## CdH$_2$SBr$_2$ (Cmc2$_1$)
r2SCAN+rVV10 shifted to the HSE06 gap results
n$_∞$: 1.94
high-frequency dielectric constant: 3.75
real part of the complex refractive index at 589 nm: 1.99
Δn(λ → ∞): 0.087
birefringence at 589 nm: 0.094
ν$_d$: 25

## amorphous Al3O3N, La on Al's site, mean over sites
HSE06 hybrid DFT results
remark: this method failed its lab check in oxides; a learned potential made the glass; the carrier often lies away from the defect
trap level E$_t$ − E$_v$ (+1/0): 0.86 eV
trap depth E$_c$ − E$_t$ (+1/0): 3.71 eV

## V$_2$GaC(0001) on a LaSn$_3$(100) substrate
r2SCAN+rVV10 results
interfacial work of separation: 3.34 J/m2
minimum atom–atom distance between film and substrate: 2.69 Å
CPD: 0.247 eV

## Sc2AsTe (P63/mmc), -2% biaxial strain in the (0001) plane
r2SCAN meta-GGA results
lattice parameter a: 3.897 Å
c-axis lattice parameter: 13.55 Å
theoretical density: 5.449 g/cm³
avg. NN distance r$_{NN}$: 2.752 Å
shortest bond length from Te to its first coordination sphere: 2.964 Å
first-shell Te bond distance (max.): 2.964 Å

## Y$_2$MgPt$_4$Al$_3$ (P$\bar{4}$m2)
r2SCAN meta-GGA results
average atomic basin volume of yttrium from Bader analysis: 15.6 Å3
average atomic basin volume of magnesium from Bader analysis: 5.6 Å3
average atomic basin volume of platinum from Bader analysis: 31.4 Å3
average atomic basin volume of aluminum from Bader analysis: 7.7 Å3

## CrB-type yttrium monosilicide
r2SCAN meta-GGA results
volume: 21.7 A^3/atom

## BaTe$_3$(001) on an AlAs(100) substrate
r2SCAN+rVV10 results
interfacial work of separation: 1.71 J/m2
minimum atom–atom distance between film and substrate: 2.58 Å
dipole potential step across the interface: -0.560 eV

## Tl$_2$MgSnCl$_6$ (P2$_1$/c)
r2SCAN+rVV10 results
distance to the convex hull: 36 meV per atom
cohesion energy: 3.29 eV atom⁻¹
theoretical density: 4.65 g/cm³
formation energy with SOC: -1.466 eV atom⁻¹

## Li$_2$Lu$_2$STe$_3$ (C2)
GGA-PBEsol results
frequency of the lowest Γ-point optical mode (negative values denote imaginary frequencies): 39.64 cm^-1
average ε$_∞$: 5.321
zero-frequency electronic refractive index (directional average): 2.307

## spinel ZnCo$_2$S$_4$
HSE06 hybrid DFT results
high-frequency dielectric constant: 9.20
refractive index: 3.03
Δn: 0.000
sub-bandgap reflectance: 0.254
electronic polarizability: 19.2 Å³ per formula unit

## Y3NbO7 (Cmcm)
B3LYP results
frequency of the lowest Γ-point optical mode (negative values denote imaginary frequencies): -104.5 cm^-1

## GdMoO$_4$Br (P$\bar{1}$)
r2SCAN and HSE06 results
vibrational frequency with the highest IR intensity: 749 cm^-1
absolute infrared intensity of the most intense band: 1501 km/mol
combined IR intensity of all vibrational modes: 5714 km/mol
maximum polar LO phonon wavenumber: 980 cm^-1

## PtSc$_6$O$_{12}$ (R$\bar{3}$)
r2SCAN meta-GGA results
Pt-site μ$_{spin}$ magnitude (incl. SOC): 0.00 Bohr magnetons
O-site μ$_{spin}$ magnitude (incl. SOC): 0.00 Bohr magnetons
total spin mag. moment incl. SO coupling: 0.00 μB per formula unit

## Ba$_6$N$_3$H$_2$I (P$\bar{3}$m1)
r2SCAN+rVV10 results
closest Ba–N contact distance: 2.76 Å
closest Ba–H contact distance: 3.01 Å
closest Ba–I contact distance: 3.61 Å

## KNa$_2$CuH$_4$ (I$\bar{4}$)
r2SCAN shifted to the HSE06 gap results
n$_∞$: 1.90
high-frequency dielectric constant: 3.59
real part of the complex refractive index at 589 nm: 2.02
Δn(λ → ∞): 0.026
birefringence at 589 nm: 0.043
ν$_d$: 8.5

## BaNbSbO6 (P-31c), interstitial H
r2SCAN with HSE06 band edges results
remark: further charges may be stable
zero-phonon line for hole capture in charge state 0: 3.55 eV
relaxation energy E$_{rel}$ (hole capture, initial charge 0): 0.62 eV
average phonon energy for hole capture in charge state 0: 76 meV
lower-bound Huang-Rhys factor for capture of a hole by the defect with charge 0: 8.1
crossing-point barrier for nonradiative multiphonon hole capture by the center in charge state 0: 3.50 eV
peak photon energy emitted if hole capture by the 0 charge state is radiative: 2.94 eV

## Li$_6$AsS$_5$At (P1)
r2SCAN meta-GGA results
average Bader charge of Li: 0.89 e
average Bader charge of As: 1.23 e
average Bader charge of S: -1.14 e
average Bader charge of At: -0.86 e

## ScMg$_5$Pd$_6$ (P2/m)
r2SCAN meta-GGA results
real permittivity ε′ at 633 nm: -8.9
imaginary permittivity ε″ at 633 nm: 11

## FeInAlF$_6$ (C2)
r2SCAN+U results
saturation magnetization: 0.33 T

## Nb$_{32}$N$_3$ (P2/m)
r2SCAN meta-GGA results
ρλ along the worst axis: 25.7 ×10⁻¹⁶ Ω m²

## KY2NbO6 (C2/m), on the lattice of KLa2NbO6
r2SCAN meta-GGA results
frequency of the lowest Γ-point optical mode (negative values denote imaginary frequencies): -47.41 cm^-1

## Y$_2$ScVO$_6$ (R3)
r2SCAN+U results
average Bader charge of Y: 2.22 e
average Bader charge of Sc: 2.07 e
average Bader charge of V: 1.95 e
average Bader charge of O: -1.41 e

## Bi$_2$Mg$_4$O$_9$ (P$\bar{3}$c1), at 300 K
r2SCAN meta-GGA results
κ$_L$ along a: 7.5 W m-1 K-1
lattice thermal conductivity along the b axis: 7.5 W m-1 K-1
lattice part of the thermal conductivity along c: 9.1 W m-1 K-1

## Mg$_2$Ag$_3$Ga (P2/m)
r2SCAN meta-GGA results
bulk modulus K: 74 GPa